First-principles data

Q: What does DFT (PBEsol) give for chalcopyrite-type ZGP ((110) biaxial strain, ε = -1%)?
A: The lowest optical phonon at the zone centre (negative if imaginary) is 91.25 cm⁻¹.

Q: What does DFT (r2SCAN) give for LaCu4In (space group F-43m, No. 216) ((001) biaxial strain, ε = -1%)?
A: The lowest optical phonon at the zone centre (negative if imaginary) is 101.2 cm⁻¹.

Task: estimate the SevenNet-0 (machine-learned potential) result for Sc3Zn2Sn (space group P4/mmm, No. 123).
Answer: lowest optical phonon at the zone centre (negative if imaginary) 58.38 cm⁻¹

Q: What does hybrid DFT (HSE06) give for Cs2HgSiSe4 (space group I-4, No. 82) (in the unit cell of Cs2HgGeSe4)?
A: The lowest optical phonon at the zone centre (negative if imaginary) is 15.71 cm⁻¹.

Q: What does DFT (r2SCAN) give for NaSrCdBi (space group F-43m, No. 216)?
A: The lowest optical phonon at the zone centre (negative if imaginary) is 52.12 cm⁻¹.

Task: estimate the PET-OMat-S (machine-learned potential) result for Na3PTe4 (space group Pmn21, No. 31).
Answer: lowest optical phonon at the zone centre (negative if imaginary) 16.93 cm⁻¹

Q: What does DFT (PBEsol) give for ZrTi2O6 (space group Cm) (at 5 GPa)?
A: The lowest optical phonon at the zone centre (negative if imaginary) is 117.5 cm⁻¹, the mean electronic relative permittivity is 5.947 and the long-wavelength refractive index (mean over directions) is 2.439.

Q: What does DFT (PBEsol) give for Al2SiSe (space group R-3m, No. 166)?
A: The lowest optical phonon at the zone centre (negative if imaginary) is 77.85 cm⁻¹.